Calculated properties

DFT-PBEsol predicts that Al3GaPAs3 [Amm2] (+1.5% (001) biaxial strain) has a volume of 22.5 Å³ per atom. r²SCAN+rVV10 predicts that R-3m KLaO2(0001) on P-3m1 MgBr2(0001) has a work of separation of 0.159 J/m², a shortest distance across of 3.56 Å and an interface dipole of -0.190 eV. DFT (LDA) gives LaCaAsTe [R3m] an electron effective mass of 0.32 electron masses. DFT-r2SCAN predicts that Sb at infinite dilution in WGe2 (tungsten digermanide) [I4/mmm] (remark: it replaces Ge; with a chemical potential of 0.0 eV for the replaced atom) has a heat of solution from its element of 1.23 eV.